## tetragonal Sr$_{4}$SnP in P4/mmm
PBEsol results
unit cell volume (Z = 1): 214.6 Å³
volume per atom: 35.76 Å³

## beta-gallium(II) sulfide
LDA results
unit-cell volume (Z = 4): 165.3 Å³

## BaSrSi4 in P2/m
PBEsol results
volume of the unit cell: 143.0 Å³
number of formula units Z: 1

## orthorhombic PtNiGe$_{2}$ in Pmn2$_{1}$
PBE results
volume of the unit cell: 124.9 Å³
number of formula units Z: 2

## monoclinic Cs$_{2}$Cu$_{2}$Cd$_{2}$SeS$_{3}$ in Cm
HSE06 results
cell volume: 576.6 Å³
number of formula units Z: 2

## CaIrO3-type magnesium metagermanate
rigid-ion Morse (force field) results
volume of the conventional unit cell: 187.9 Å³
number of atoms in the cell: 20

## monoclinic Cd$_{3}$ZnSe$_{3}$Te in Pm
HSE06 results
volume of the conventional unit cell: 231.7 Å³
number of formula units Z: 1
volume per atom: 28.97 Å³

## KFe$_{4}$Sb$_{12}$ skutterudite
r²SCAN results
unit cell volume (Z = 2): 791.9 Å³
volume per atom: 23.29 Å³